Crystal & Space group & Case & Theory & Result \\
\hline
YCa3Te4 & No. 65 & - & PBEsol & unit-cell parameter a 8.828 Å; b 12.45 Å; unit-cell edge length c 4.381 Å; crystallographic density D_x 4.963 g/cc; average nearest-neighbor distance 3.095 Å \\
cubic zinc peroxide & - & As_Zn defect, 1 out of 16 & r²SCAN & unit-cell parameter a 4.900 Å; ⟨d⟩ from the doped site to its 6 NNs 2.156 Å; per-atom volume change ΔV/V_0 1.703 % \\